[r²SCAN+rVV10] trigonal As7K4Li3O42Te7 (space group P312): volume of the unit cell = 810.2 Å³, number of atoms in the cell = 63, volume per atom = 12.86 Å³
[PBEsol] tetragonal Ag2O2Sr (space group I4_1/amd): volume of the unit cell = 327.1 Å³, number of atoms in the cell = 20
[r2SCAN] rhombohedral Ni2O6SbSc (space group R3): volume of the unit cell (hexagonal axes, Z = 3) = 324.0 Å³
[r2SCAN] In2Al2NP3 (space group P3m1): volume of the unit cell (Z = 1) = 163.7 Å³
[r2SCAN] tetragonal Au4Rh (space group I4/m): volume of the unit cell = 167.3 Å³, number of formula units Z = 2
[MACE-MPA-0 (machine-learned potential)] monoclinic Bi2LaLi3 (space group C2/m): volume of the unit cell = 294.2 Å³, number of formula units Z = 2
[PET-MAD-S 1.6 (machine-learned potential)] beta-NOTa (space group P2_1/c): volume of the unit cell = 128.3 Å³, number of atoms in the cell = 12
[r²SCAN+rVV10] CsRe6Se8I3 (space group P21/c): volume of the unit cell = 2040 Å³, number of formula units Z = 4
[r2SCAN] MgCu2-type Fe2Sc: volume of the unit cell (24 atoms) = 349.0 Å³, volume per atom = 14.54 Å³
[SCAN] hexagonal CuSnZr (space group P-6m2): volume of the unit cell = 111.5 Å³, number of atoms in the cell = 6, volume per atom = 18.58 Å³
[PET-MAD-S 1.6 (machine-learned potential)] WC-type TeZr: volume of the unit cell (2 atoms) = 48.77 Å³, volume per atom = 24.39 Å³
[r²SCAN+rVV10] rhombohedral K2Pd2Tl (space group R-3m): volume of the unit cell (hexagonal axes, Z = 3) = 563.7 Å³
[r2SCAN] cubic AlMn2Te4 (space group Fd-3m): volume of the unit cell (Z = 8) = 1585 Å³
[r²SCAN0] BaCu2SnS4 (space group P3121): volume of the unit cell (Z = 3) = 556.6 Å³
[HSE06+D3] LaFBr2 (space group P63/mmc): volume of the unit cell (8 atoms) = 219.1 Å³
[r²SCAN+U] triclinic B7BeMn8O32Pb8 (space group P1): volume of the unit cell (56 atoms) = 693.8 Å³
[r²SCAN+rVV10] Cu4TeS3 (space group P-43m): volume of the unit cell = 148.7 Å³, number of formula units Z = 1, volume per atom = 18.59 Å³
[PBEsol] wurtzite CdS (space group P6_3mc): volume of the unit cell (4 atoms) = 99.29 Å³
[SOGGA] AuSO4 (space group I-4): volume of the unit cell (Z = 2) = 160.7 Å³, volume per atom = 13.39 Å³
[HSE12s+SOC] NiLi (space group Pm-3m): volume of the unit cell = 21.77 Å³, number of formula units Z = 1
[SG4] Pd (space group Fm-3m): volume of the unit cell = 58.12 Å³, number of atoms in the cell = 4
[r2SCAN] monoclinic CGe2Si6Sn (space group Cm): volume of the unit cell (Z = 2) = 395.4 Å³
[HSE06] cubic CsORb (space group F-43m): volume of the unit cell (12 atoms) = 343.1 Å³, volume per atom = 28.59 Å³
[PET-OMat-S (machine-learned potential)] MgPt (space group P213): volume of the unit cell = 131.7 Å³, number of atoms in the cell = 8
[LDA] monoclinic B3N4Sc (space group Pm): volume of the unit cell = 63.36 Å³, number of formula units Z = 1
[LDA] orthorhombic Mg4SeTe3 (space group Amm2): volume of the unit cell = 492.5 Å³, number of formula units Z = 2, volume per atom = 30.78 Å³
[SevenNet-0 (machine-learned potential)] TaNbP2O10 (space group Amm2): volume of the unit cell = 394.5 Å³, number of formula units Z = 2, volume per atom = 14.09 Å³
[r2SCAN] V3Ni9Cu2 (space group Cmmm): volume of the unit cell (Z = 2) = 306.6 Å³
[r2SCAN] orthorhombic Bi2O6W (space group Aea2): volume of the unit cell = 502.2 Å³, number of formula units Z = 4, volume per atom = 13.95 Å³
[r2SCAN] tetragonal BiYZr (space group I4/mmm): volume of the unit cell (Z = 4) = 318.8 Å³
[r2SCAN] stannite CoCu2S4Si: volume of the unit cell (16 atoms) = 280.4 Å³, volume per atom = 17.53 Å³
[MACE-MPA-0 (machine-learned potential)] Ti2TaMo (space group P4/mmm): volume of the unit cell = 66.94 Å³, number of atoms in the cell = 4, volume per atom = 16.74 Å³